{"compound": "monoclinic C₆H₈CdClO₃P", "space_group": "C2/c", "method": "HSE", "calculated layer band gap [eV]": 5.33}
{"compound": "P-421c Pd4Se(100) on R-3c GaF3(10-11)", "method": "r2SCAN+rVV10 with HSE06 band edges", "remark": "this method failed a lab check: a barrier's change between two metals on one substrate", "electron barrier [eV]": 2.86, "hole barrier [eV]": 4.90}
{"compound": "orthorhombic Cu₂MnGeTe₂S₂", "space_group": "Fmm2", "method": "r²SCAN", "energy above hull [meV/atom]": 84, "cohesive energy [eV/atom]": 3.54, "density [g/cm³]": 5.18, "formation energy with spin-orbit coupling [eV/atom]": -0.363}
{"compound": "orthorhombic SrScPO", "space_group": "Pmc2₁", "method": "HSE", "calculated least direct gap [eV]": 2.27, "calculated band gap with spin-orbit coupling [eV]": 2.21}
{"compound": "trigonal FrV₂SbO₈", "space_group": "P3̄", "method": "r²SCAN", "energy above hull [meV/atom]": 0.0, "density [g/cm³]": 4.43, "formation energy with spin-orbit coupling [eV/atom]": -2.248}
{"compound": "tetragonal SrMoCoP₂", "space_group": "I4̄m2", "method": "r²SCAN", "plasma frequency [eV]": 2.04, "rms Fermi velocity [×10⁵ m/s]": 2.14, "resistivity times mean free path [×10⁻¹⁶ Ω m²]": 28.3, "lowest plasma frequency [eV]": 1.37, "highest plasma frequency [eV]": 2.31, "resistivity times mean free path along best axis [×10⁻¹⁶ Ω m²]": 22.6}
{"compound": "tetragonal Ag₃CuIn₄Te₈", "space_group": "P4̄", "method": "r2SCAN+rVV10", "elastic constant (C16) [GPa]": 0.1}
{"compound": "Cr4GaC2S", "space_group": "P-6m2", "method": "r²SCAN", "electrons per atom (filled shells, Cr 3d)": 4.9, "band centre from the Fermi level (filled shells, Cr 3d) [eV]": -2.75, "electrons per atom (filled shells, Ga 4s)": 1.2, "band centre from the Fermi level (filled shells, Ga 4s) [eV]": -6.35, "electrons per atom (filled shells, Ga 4p)": 2.1, "band centre from the Fermi level (filled shells, Ga 4p) [eV]": -3.19}
{"compound": "tetragonal Sr₈Sc", "space_group": "I4/mmm", "method": "r²SCAN", "mean Bader basin volume (Sc) [Å³]": 92.6, "mean Bader basin volume (Sr) [Å³]": 47.1}
{"compound": "hexagonal AgGa₆Al₂", "space_group": "P6̄m2", "method": "r²SCAN", "mean Bader basin volume (Ag) [Å³]": 17.8, "mean Bader basin volume (Ga) [Å³]": 17.9, "mean Bader basin volume (Al) [Å³]": 15.1}
{"compound": "monoclinic SnGeO₃", "space_group": "C2/c", "method": "r2SCAN + spin-orbit coupling", "valence spin splitting [meV]": 0.00, "valence spin splitting coefficient α [eV Å]": 0.00, "conduction spin splitting [meV]": 0.00, "conduction spin splitting coefficient α [eV Å]": 0.00}
{"compound": "sinoite (Si₂N₂O)", "system": "complex of a boron substitutional on silicon and a fluorine substitutional on oxygen (BSi–FO)", "method": "r²SCAN", "binding energy (positive if they attract) (B_Si(-1) + F_O(+1) → B_Si–F_O(0)) [eV]": 2.79}
{"compound": "orthorhombic SiP", "space_group": "Cmc21", "system": "P vacancy, site 4a at 0 0.11 0.35", "method": "DD-RSH-CAM", "transition level above valence band (+1/0) [eV]": 0.33, "transition level below conduction band (+1/0) [eV]": 1.63, "transition level above valence band (0/-1) [eV]": 0.75, "transition level below conduction band (0/-1) [eV]": 1.21}
{"compound": "rhombohedral CuTaO₃", "space_group": "R3̄c", "method": "DD-r2SCANH with spin-orbit coupling", "excess of the least direct gap over the band gap by DD-r2SCANH [eV]": 0.02}
{"compound": "rhombohedral Ba₃MgRhO₆", "space_group": "R3̄c", "method": "r²SCAN", "magnetisation [T]": 0.069}
{"compound": "monoclinic Rb₃InSi₅O₁₂(OH)₂", "space_group": "Cc", "method": "HSE", "calculated least direct gap [eV]": 6.06, "calculated band gap with spin-orbit coupling [eV]": 6.06}
{"compound": "monoclinic Bi₂NiZrO₆", "space_group": "P2₁/c", "method": "r2SCAN+U", "energy of formation [eV per atom]": -2.01}
{"compound": "Be3P2", "space_group": "P42/nmc", "method": "r2SCAN shifted to the HSE06 gap", "refractive index at long wavelengths": 3.01, "electronic permittivity": 9.03, "refractive index at 589 nm": 3.29, "birefringence at long wavelengths": 0.020, "birefringence at 589 nm": 0.048, "onset of direct absorption at 1 per μm [eV]": 2.57}
{"compound": "cubic Ti₂ZnGa", "space_group": "Fm3̄m", "method": "r²SCAN", "energy of formation [eV per atom]": -0.34}
{"compound": "tetragonal Ta₅Mn₄Ni", "space_group": "P4/mmm", "method": "HSE", "energy of formation [eV per atom]": 0.29}
{"compound": "antifluorite Rh₂As", "method": "GGA-PBEsol", "shear modulus [GPa]": 83, "Young's modulus [GPa]": 222}
{"compound": "Mg2NCl", "space_group": "R-3m", "method": "r2SCAN shifted to the HSE06 gap", "refractive index at long wavelengths": 2.01, "electronic permittivity": 4.04, "refractive index at 589 nm": 2.06, "birefringence at long wavelengths": 0.109, "birefringence at 589 nm": 0.119, "Abbe number": 27}
{"compound": "orthorhombic La₂Ga₃Si", "space_group": "Pmm2", "method": "r²SCAN", "shear modulus [GPa]": 62.3, "Young's modulus [GPa]": 148, "Poisson ratio": 0.19, "density [g/cm³]": 6.16, "hydrostatic bulk modulus [GPa]": 77.8, "universal anisotropy index": 0.17}
{"compound": "Na2NiOsO6", "space_group": "P21/c", "method": "r2SCAN+U", "quadrupole coupling size (Ni) [MHz]": 1.30, "highest NQR line (Ni) [MHz]": 0.692}